Computed values

[HISS] monoclinic Al1 C3 Ge1 N1 Sn2 (space group Pm): unit cell volume = 106.2 Å³, number of atoms in the cell = 8, volume per atom = 13.28 Å³
[DFT-r2SCAN] cesium silver antimony bromide double perovskite: unit cell volume (40 atoms) = 1417 Å³, volume per atom = 35.42 Å³
[PET-OMAD-S (machine-learned potential)] cubic Na1 Pb3 (space group Pm-3m): unit cell volume = 114.3 Å³, number of formula units Z = 1
[DFT-PBEsol] monoclinic Bi1 O6 Sr2 Zr1 (space group P2_1/c): unit cell volume (20 atoms) = 291.3 Å³
[rev-vdW-DF2] orthorhombic Ba1 Bi1 Ca1 Pb1 (space group Pmmm): unit cell volume = 144.1 Å³, number of atoms in the cell = 4
[PET-OMat-S (machine-learned potential)] chalcopyrite CuBSe2 (space group I-42d): unit cell volume (16 atoms) = 275.5 Å³, volume per atom = 17.22 Å³
[PET-OMat-S (machine-learned potential)] wurtzite cadmium selenide: unit cell volume (Z = 2) = 119.6 Å³
[PET-MAD-S 1.6 (machine-learned potential)] GaAlN2 (space group P3m1): unit cell volume = 130.8 Å³, number of atoms in the cell = 12
[DFT (LDA)] orthorhombic gallium monochloride (space group Cmcm) (remark: doubtful: it relaxed to a cell whose proportions differ from the given one's by over 8%): unit cell volume (Z = 4) = 189.8 Å³
[DFT-PBEsol] monoclinic In1 Nb1 O2 S2 (space group P2_1): unit cell volume = 188.9 Å³, number of formula units Z = 2
[PET-OMat-S (machine-learned potential)] monoclinic C1 Si4 (space group C2/m): unit cell volume (Z = 4) = 319.2 Å³
[DFT-PBEsol] orthorhombic Cr1 Ge2 V1 Zr2 (space group Immm): unit cell volume = 193.5 Å³, number of atoms in the cell = 12